Computed values

At the DFT-PBEsol level, tetragonal ZnCdSi2As4 [I-4, #82] shows a cell volume of 359.3 Å³ and a number of formula units Z of 2.